Simulation summary

Ba1 Pb1 Se2 in C2/c, monoclinic by DFT-r2SCAN => total magnetic moment 0.00 μB per formula unit
Mo1 O7 Rh1 Ta1 in P2_12_12, orthorhombic by r2SCAN+rVV10 => net magnetic moment 0.00 μB per formula unit
Ga1 Mn3 V2 in P-3m1, trigonal by DFT-r2SCAN => total magnetization per formula unit 4.36 Bohr magnetons
Mn1 Ni7 O12 in Im-3, cubic by PBE+U (remark: another spin order may be lower) => magnetic moment per formula unit 11.0 μB
Ca6MgAg2 in Immm by DFT-r2SCAN => M_tot 0.00 μB per formula unit
C1 N1 Ti4 in Imma, orthorhombic by DFT-r2SCAN (remark: the magnetic order is undecided) => total spin moment 0.46 μB/formula unit
Co4 Ir1 in C2/m, monoclinic by DFT-PBEsol (remark: another spin order may be lower) => magnetic moment 6.00 μB/formula unit
Cl6 Fr1 U1 in R-3m, rhombohedral by r2SCAN+U => magnetic moment 0.00 μB per formula unit
B3 Ba4 Na1 P6 in Im-3m, cubic by DFT-r2SCAN => magnetic moment 0.00 μB per formula unit
Mo2 O12 Y5 in C2, monoclinic by r2SCAN+U+rVV10 => total magnetic moment per formula unit 1.00 μB
Mg3HfMn2N6 in C2/m by DFT-PBEsol (remark: not the ground state) => total spin moment per formula unit 6.0 μB
Fe1 La1 Na1 O4 in P4/nmm, tetragonal by r2SCAN+U (remark: the magnetic order is undecided) => magnetic moment 4.00 μB per formula unit
Bi2 Ge1 Mn1 Te5 in P3m1, trigonal by DFT-PBEsol (remark: another spin order may be lower) => net magnetic moment 5.00 μB/formula unit
Al3 Hf3 Mn2 Rh1 in P-62m, hexagonal by DFT-r2SCAN (remark: another spin order may be lower) => net magnetic moment 4.80 μB per formula unit
Li2YBiI6 in P21/m by r2SCAN+D4 => total magnetic moment 0.00 μB per formula unit
CuB2O4 in I-42d by r2SCAN+U (remark: the magnetic order is undecided) => magnetic moment 0.67 μB per formula unit
Be2 Ge1 Se4 in I-4, tetragonal by r2SCAN+rVV10 => total magnetic moment 0.00 μB/formula unit
As6 Cu3 Ti5 in P-3m1, trigonal by DFT-r2SCAN => M_tot 0.00 μB per formula unit
Sr8As5Br in I-4 by r2SCAN+rVV10 => magnetic moment per formula unit 0.00 μB
Cs1 F5 Hf1 in P4/mmm, tetragonal by DFT-r2SCAN => magnetic moment per formula unit 0.00 μB
RhZn2 in I4/mmm by DFT-r2SCAN => net moment 0.00 μB/formula unit
Co1 Fe14 Ni1 in Cmmm, orthorhombic by DFT-PBE => net magnetic moment 36.79 μB per formula unit
H1 Sb1 Sr1 Zn1 in Cm, monoclinic by DFT-HSE06 => magnetic moment 0.00 μB per formula unit
Au3SeF in R3m by r2SCAN+rVV10 => magnetic moment per formula unit 0.00 μB
N1 O3 Ta1 Ti1 in P2_1, monoclinic by DFT-r2SCAN => total spin moment per formula unit 0.00 μB
Au3 Cu1 Mn2 in P4/mmm, tetragonal by DFT-PBEsol => magnetic moment 0.00 μB per formula unit
Cl1 Ga3 Te4 in P2_1/m, monoclinic by r2SCAN+rVV10 => total magnetic moment 0.00 μB/formula unit
Pd3Pt5 in P4/mmm by DFT-r2SCAN => total spin moment per formula unit 2.43 μB
Ag1 Bi1 Mg1 Na1 Pd1 Sb1 in R3m, rhombohedral by r2SCAN+rVV10 => net magnetic moment 0.00 μB per formula unit
C1 Cu1 N1 Te1 in R3m, rhombohedral by DFT-HSE06 => total magnetic moment 0.00 μB per formula unit
Na2TeO3 in Cc by DFT-r2SCAN => total spin moment per formula unit 0.00 μB
Ca2 Sr1 in P4/nmm, tetragonal by DFT-r2SCAN => magnetic moment 0.4 μB/formula unit